Simulation summary

Ta$_6$C$_3$N in R3, (01$\bar{1}$2) facet by DFT (r2SCAN) -> adsorption energy E$_{ads}$ of F at the r2SCAN level -2.424 eV